- LaAgOTe (space group P4/nmm), strontium-for-silver substitution: r²SCAN with HSE06 band edges (remark: further charges may be stable) transition level above valence band (+1/-1) 1.75 eV, transition level below conduction band (+1/-1) 0.65 eV, transition level above valence band (-1/-3) 2.08 eV, transition level below conduction band (-1/-3) 0.31 eV
- Fm-3m VN(100) on P42/mnm TiO2(110): r²SCAN+rVV10 (remark: this method failed a lab check: work of separation) work of separation 1.01 J/m²
- Ag5Al2 (space group C2/m): DFT-r2SCAN mean interband ε2 from 800 to 2500 nm 19
- Ti2MoAl (space group P4/mmm): DFT-r2SCAN formation energy -0.37 eV per atom
- Ba4Nb2O9 (space group P63/m): DFT-r2SCAN electron Frohlich coupling 3.86, electron polaron binding 209 meV, electron polaron mass 3.0 m_e, mean longitudinal polar phonon 51 meV
- MoRu2 (space group P63/mmc): DFT-r2SCAN unscreened plasma energy of free electrons 4.01 eV, least unscreened plasma energy over polarisations 3.88 eV, lowest plasmon 10.59 eV, plasmonic quality −ε1/ε2 at 633 nm 0.24, sunlight absorbed by an opaque piece 28 %, daylight through a 10 nm film 8 %
- triclinic KGdMo2O8: DFT-r2SCAN elastic constant (C45) -7.5 GPa, elastic constant (C46) -2.2 GPa, elastic constant (C56) 3.7 GPa
- Na5CaBr7 (space group Cmcm): r²SCAN+rVV10 shifted to the HSE06 gap refractive index at long wavelengths 1.73, electronic permittivity 3.00, refractive index at 589 nm 1.76, birefringence at long wavelengths 0.013, birefringence at 589 nm 0.014, Abbe number 35
- In3Al2N4As (space group R3m), -2% biaxial strain in the (10-10) plane: DFT-r2SCAN lowest optical phonon at the zone centre (negative if imaginary) 42.06 cm⁻¹
- TbIrSi (space group Pnma): DFT-r2SCAN plasma frequency 2.81 eV, rms Fermi velocity 3.95 ×10⁵ m/s, resistivity times mean free path 25.9 ×10⁻¹⁶ Ω m², lowest plasma frequency 2.43 eV, highest plasma frequency 3.21 eV, resistivity times mean free path along best axis 19.5 ×10⁻¹⁶ Ω m²
- La3Ga2 (space group I4/mmm), on the lattice of La3Cd2: r²SCAN+SOC density of states within about 0.2 eV of the Fermi level 1.213 states/eV per atom
- amorphous Si3N4, Pb on Si's site: DFT-HSE06 (remark: this method missed its lab check in oxides; a learned potential made the glass; only 3 of 6 sites gave a value) standard deviation over sites of the vertical level above valence band (charge 0 to -1) 0.83 eV, standard deviation over sites of the vertical level above valence band (charge -1 to 0) 0.43 eV, standard deviation over sites of the vertical level above valence band (charge -2 to -1) 0.37 eV
- PtSn3S8 (space group R-3m), T/K = 300: r²SCAN+rVV10 lattice thermal conductivity within one 100 nm grain (a) 10 W/(m K), lattice thermal conductivity within one 100 nm grain (b) 10 W/(m K), lattice thermal conductivity within one 100 nm grain (c) 0.90 W/(m K)
- Hf2OsIn3 (space group P63/mmc): r²SCAN+SOC formation energy -0.06 eV per atom
- Pt2Sn3 (space group P63/mmc), scandium-for-platinum substitution, 25% Sc-doped: DFT-r2SCAN density of states within about 0.4 eV of the Fermi level 0.362 states/eV per atom
- petedunnite (CaZnSi2O6), nitrogen-for-oxygen substitution, 8f site, fractional coordinates 0.15, 0.02, 0.01: DFT-HSE06 transition level above valence band (+1/0) 0.66 eV, transition level below conduction band (+1/0) 5.52 eV, transition level above valence band (0/-1) 1.78 eV, transition level below conduction band (0/-1) 4.39 eV